Simulation summary

Crystal  Symmetry  Theory  Result
Zn5Ni  P-62m  r²SCAN  K_0 120 GPa
InAg2BSe4  I-4  LAK  computed energy band gap 1.3 eV